Calculated properties

Formula	Symmetry	Method	Remark	Formation energy [eV per atom]
SrZn2N2	No. 164	HSE	-	-0.29
LaPdPt4	No. 216	r²SCAN	-	-0.74
Ti2CrNi	No. 123	r²SCAN	-	-0.17
MgCdZn2Se4	I-42m	MACE-MPA-0 (machine-learned potential)	-	-0.82
La2Fe5B4	No. 69	r²SCAN	-	-0.18
Ti2MoSn	Cmcm	PET-OMat-S (machine-learned potential)	-	-0.33
Pb(BF4)Br	C2/m	r2SCAN+rVV10	-	-2.55
HfNb2B2N2	No. 166	rev-vdW-DF2	-	-1.18
La2FeCoO6	R-3	LDA	doubtful: it includes the strain energy of another functional's geometry	-2.70
Y3Ir2Pd	No. 65	r²SCAN	-	-0.90
NbCoGa5	No. 123	r²SCAN	-	-0.21
LuCdF5	No. 15	PBE0	-	-3.36
Nb4CoPt3Si4	No. 6	GGA-PBEsol	-	-0.86
Ac2HgO2	No. 139	r²SCAN	-	-2.62
ZrMo2S8	C2/m	r2SCAN+rVV10	-	-0.69
RbPbSb	No. 186	r2SCAN+rVV10	-	-0.41